Calculated properties

## Cu7Au4Ge [P-1]
r2SCAN meta-GGA results
E above hull: 91 meV/atom
E_coh: 3.69 eV atom⁻¹
DOS at EF: 0.31 per eV per atom
Sommerfeld constant without mass enhancement: 8.6 mJ/(mol K²)
volumetric mass density: 12.51 g/cm3
formation energy per atom including spin-orbit coupling: 0.042 eV atom⁻¹